Computed values

Crystal, System, Theory, "Migration barrier for interstitial Cu along the easiest path, by a learned potential [eV]"
ferropseudobrookite (Ti2FeO5), "ion: Cu, by: interstitial, directions: 1", a learned potential (on structures that it relaxed and DFT didn't), 0.973